Calculated properties

According to HSE06 hybrid DFT, migration of the Mo interstitial in θ-Al2O3 (charge state +2, unpaired electrons: 2) (remark: this method missed its lab check) has a migration energy barrier in the [0 1 0] direction of 0.94 eV.
According to RPA+ on HSE06's orbitals, migration of the As interstitial in 4H-SiC (charge state +1, unpaired electrons: 2) (remark: If the spin changes on the way, to 0 unpaired electrons, the barrier in HSE06 could be as low as 3.06 eV; The program warned of lost_moment; this method missed its lab check) has an energy barrier for diffusion within the (0 0 1) plane of 2.97 eV.